Calculated properties

AuCl<sub>5</sub>Cs<sub>2</sub>Pd (P4/mmm, No. 123) / a calculation of effective masses (r2SCAN on HSE06's structure, without spin-orbit coupling) / mean hole mass 3.48 mₑ / density-of-states mass of the electrons 0.33 mₑ / electron mass in the lightest direction 0.23 mₑ / electron mass in the heaviest direction 0.41 mₑ / electrons' distance to the next band at their edge 2.74 eV / density-of-states mass of the holes 3.38 mₑ